First-principles data

formula, symmetry, theory, result, experiment
glaserite-type K3Na(SeO4)2, P-3m1, r²SCAN, E_above_hull 0.0 meV atom⁻¹; E_coh 3.78 eV atom⁻¹; mass density 3.20 g/cm3, -
NaTl2YF6, C2/m, r2SCAN shifted to the HSE06 gap, n∞ 1.70; electronic contribution to the dielectric constant 2.89; n at 589 nm 1.73; optical birefringence (λ → ∞) 0.004; birefringence at 589 nm 0.005; Vd 35, -
RbPuSnBr6, P1, r2SCAN+rVV10 shifted to the HSE06 gap, "refractive index at 589 nm nearly normal to the bc plane 1.87; refractive index (589 nm, nearly ⊥ ab plane) 1.96; real part of the refractive index at 589 nm with the electric field 7° off the b axis 1.96", -
Na2USiO6, I41/acd, r²SCAN, E_above_hull 49 meV atom⁻¹; E_coh 5.78 eV atom⁻¹; mass density 4.87 g/cm3; formation energy with SOC -2.862 eV atom⁻¹, density 4.85 g/cm³ (single crystal)